Computed values

NaSrFeF6 (P3)
functional: r2SCAN+U
D_calc: 3.92 g/cc
energy above the convex hull of competing phases: 24 meV per atom

ScNiSn (P-62m, No. 189)
functional: DFT (r2SCAN)
D_calc: 7.02 g/cc
cohesive energy: 4.63 eV per atom
N(E_F): 0.29 per eV per atom

Gd2Ni2AlC (Immm, No. 71)
functional: DFT (r2SCAN)
D_calc: 7.37 g/cc
energy above the convex hull of competing phases: 8 meV per atom
cohesive energy: 5.22 eV per atom
N(E_F): 0.69 per eV per atom

Rb3NiS3 (C2/m)
functional: DFT (r2SCAN)
D_calc: 3.18 g/cc
energy above the convex hull of competing phases: 32 meV per atom
cohesive energy: 3.25 eV per atom

BaRh2Sn2 (P4/nmm), no spin
functional: DFT (r2SCAN)
D_calc: 8.27 g/cc
cohesive energy: 4.53 eV per atom
N(E_F): 0.675 per eV per atom

CaCd2Ge2 (I4/mmm, No. 139)
functional: DFT (r2SCAN)
D_calc: 5.95 g/cc
energy above the convex hull of competing phases: 64 meV per atom
cohesive energy: 2.68 eV per atom
N(E_F): 0.38 per eV per atom

Co3Te4 (Fd-3m, No. 227)
functional: DFT (PBE)
D_calc: 7.748 g/cc
mean nearest-neighbour distance: 2.464 angstrom
a-axis length: 10.56 angstrom
average distance from the Te site to its 4 nearest neighbors: 2.529 angstrom

ZrRuSb (P-62m, No. 189)
functional: DFT (r2SCAN)
D_calc: 9.20 g/cc
cohesive energy: 5.46 eV per atom
N(E_F): 0.694 per eV per atom

PbLaCuSe2S (Cmcm, No. 63)
functional: r2SCAN+rVV10
D_calc: 6.74 g/cc
cohesive energy: 4.57 eV per atom

NbCo2Si2 (I4/mmm, No. 139)
functional: DFT (r2SCAN)
D_calc: 7.05 g/cc
cohesive energy: 5.53 eV per atom
N(E_F): 0.43 per eV per atom

Sr2SiAs2F2 (P-4m2, No. 115)
functional: r2SCAN+rVV10
D_calc: 4.63 g/cc
energy above the convex hull of competing phases: 67 meV per atom
cohesive energy: 4.59 eV per atom

YBiO4 (C2/c, No. 15)
functional: r2SCAN+rVV10
D_calc: 7.67 g/cc
cohesive energy: 5.32 eV per atom

CsFeNbSe4 (I-4, No. 82)
functional: DFT (r2SCAN)
D_calc: 4.38 g/cc
cohesive energy: 4.08 eV per atom

Th6O6Te5Cl2 (I4mm, No. 107)
functional: r2SCAN+rVV10
D_calc: 8.80 g/cc
cohesive energy: 6.67 eV per atom

CaMn2O4 (Pbcm, No. 57)
functional: r2SCAN+U
D_calc: 4.64 g/cc
energy above the convex hull of competing phases: -47 meV per atom
experiment: density = 4.64 g/cm³ (marokite, single crystal)

AgScS2 (P3m1, No. 156), no spin
functional: r2SCAN+rVV10
D_calc: 4.37 g/cc
cohesive energy: 4.81 eV per atom